Calculated properties

At the r²SCAN+rVV10 level, Re (0001) on a MgWO4 (010) (wolframite type) substrate (remark: this method failed a lab check: a work of adhesion's change between two substrates) shows a work of interfacial separation per unit area of 1.07 J m⁻², an adhesion work (no more than twice the surface energy of the metal) of 1.07 J m⁻² and a wetting angle θ of 132 degrees. According to r²SCAN+SOC, hole carriers in copper cadmium germanium selenide in Pc, #7 (remark: The undoped crystal's own electrons and holes change the coefficient by 10 μV/K or more up to 10¹⁸ per cm³ at 300 K, up to 10¹⁹ at 600 K and up to 10²⁰ at 900 K, and the second set's often at heavier doping and lower temperature too. Those values, of which some even have their sign reversed, hang on the gap, and on giving electrons and holes the same relaxation time. r2SCAN usually makes a gap too narrow. HSE06 gives these bands a gap of 0.85 eV) has a maximum S²σ/τ at 300 K of 6.6 ×10¹⁰ W/(m K² s), a maximum S²σ/τ at 600 K of 19 ×10¹⁰ W/(m K² s) and a maximum S²σ/τ at 900 K of 30 ×10¹⁰ W/(m K² s). At the HSEsol+SOC level, the (11-20) surface of RbMgIrCl6 in P312 (9.4 Å film) shows a computed bandgap energy of 2.31 eV. According to r2SCAN, Ba2 O5 Pa1 Rb1 in Immm, #71 has a mean Bader charge on rubidium atoms of 0.85 e, a mean Bader charge on barium atoms of 1.53 e, a mean Bader charge on protactinium atoms of 2.87 e and a mean Bader charge on oxygen atoms of -1.36 e. According to r²SCAN+rVV10, Na3Ce2VSe6 in C2/m has a ΔHf of -1.65 eV per atom. According to r²SCAN-L, CsVOBrCl3 in P1 has a volume of 27.9 Å3/atom. At the r2SCAN level, Gd4 O12 Zr3 in P-1, #2 shows a Curie–Weiss temperature of -13 K. According to r2SCAN, P2 Rh3 Sr1 in C2/m, #12 has a density of states at the Fermi energy of 0.39 per eV per atom. At the r²SCAN+U level, O8 P2 Tl1 U1 in P-3m1, #164 shows a CBM effective mass of 4.20 m_e. At the r²SCAN+SOC level, electron transport in lead zirconate in P2_1/c, #14 shows a maximum S²σ/τ at 300 K of 14 ×10¹⁰ W/(m K² s), a maximum S²σ/τ at 600 K of 27 ×10¹⁰ W/(m K² s) and a maximum S²σ/τ at 900 K of 34 ×10¹⁰ W/(m K² s). At the r²SCAN+rVV10 with HSE06 band edges level, R-3m RbPrSe2(0001) on P-3m1 TiS2(0001) (remark: 4f levels left out) shows a hole barrier from RbPrSe2 into TiS2 of 0.13 eV and an electron barrier from TiS2 into RbPrSe2 of 2.03 eV. According to r2SCAN, Cd2 Mg1 O8 P2 in P-1, #2 has an E_hull of 32 meV/atom, an E_coh of 4.85 eV per atom and a density ρ of 4.48 g/cm3. According to MS2, rock-salt silver fluoride has a ΔHf of -0.81 eV per atom. Experimentally, AgF (Fm-3m) has a formation enthalpy of -48.5 kcal/mol (NaCl type, 298 K). According to r2SCAN, Zn3BeO4 in Pmn21 (remark: signs depend on the cell's orientation) has a lattice-mediated part of the Pockels coefficient r33 of -0.84 pm/V, a lattice-mediated part of the Pockels coefficient r13 of 0.68 pm/V, a lattice-mediated part of the Pockels coefficient r23 of 0.59 pm/V, a lattice-mediated part of the Pockels coefficient r42 of 0.43 pm/V and a lattice-mediated part of the Pockels coefficient r51 of 0.37 pm/V. At the TPSS level, Ba2 H2 S1 in P-3m1, #164 shows a directional harmonic mean hole mass ⟨1/mh*⟩⁻¹ of 0.713 m_e. According to r2SCAN, Ag4 Hf1 Y1 in P4/mmm, #123 has a shear elastic modulus of 36.6 GPa, a Young modulus of 98.3 GPa, a Poisson ratio of 0.34, a density ρ of 9.81 g/cm3, a K of 104 GPa and a universal anisotropy of 3.7. At the r²SCAN+rVV10 level, ordered In0.8Ga0.2I in I4/m, #87 shows a volume of 39.4 Å3/atom. According to r²SCAN+U, Li2 Mn2 O11 Si4 in P-1, #2 has an E_hull of 9 meV/atom and a density ρ of 3.16 g/cm3. At the HSE06 level, Nb on Al's site in amorphous AlN (mean over sites) (remark: this method failed its lab check in oxides; a learned potential made the glass; often metastable) shows a (0/-) acceptor level above the valence band of 3.34 eV and a (0/-) acceptor level below the conduction band of 0.18 eV. At the HSE06 level, the Mg_{i} defect in amorphous SnO2 (remark: this method failed its lab check; a learned potential made the glass; only 3 of 6 sites gave a value; often metastable; the carrier often lies away from the defect) shows a site-to-site standard deviation of the ε(+2/+1) transition level relative to the valence band maximum of 0.28 eV and a site-to-site standard deviation of the ε(+2/0) transition level relative to the valence band maximum of 0.15 eV. According to PBE, α-cadmium arsenide in I4_1/acd, #142 has a lattice constant a of 12.871 Å and a c of 25.953 Å. As measured, it has a = 12.67, c = 25.48 Å (α, body-centered tetragonal, single crystal, X-ray Weissenberg photographs). At the r2SCAN level, the In 3d core level of In3GaP4 in P-43m (reference: indium, in space group 139) shows a binding energy EB (E_VBM = 0) of 443.77 eV, a shift in binding energy of -0.13 eV, an initial-state core-level shift of -0.73 eV and a relaxation contribution to the binding energy shift of 0.61 eV. At the r²SCAN+SOC level, costibite cobalt antimony sulfide (remark: The undoped crystal's own electrons and holes change the coefficient by 10 μV/K or more up to 10²⁰ per cm³ at 300 K, up to 10²⁰ at 600 K and up to 10²⁰ at 900 K, and the second set's often at heavier doping and lower temperature too. Those values, of which some even have their sign reversed, hang on the overlap, and on giving electrons and holes the same relaxation time. r2SCAN can close a real gap. HSE06 gives these bands a gap of 0.58 eV) shows an undoped electrical conductivity over relaxation time along the c axis at 300 K of 2.9 ×10¹⁸ per Ω m s, an undoped electrical conductivity over relaxation time along the c axis at 600 K of 6.4 ×10¹⁸ per Ω m s and an undoped electrical conductivity over relaxation time along the c axis at 900 K of 11 ×10¹⁸ per Ω m s. According to r2SCAN, C1 Na2 O7 S1 Sn1 in P2_1/m, #11 has a minimum C–O interatomic distance of 1.24 Å, a minimum S–O interatomic distance of 1.46 Å, a minimum Sn–O interatomic distance of 2.21 Å and a minimum Na–O interatomic distance of 2.31 Å.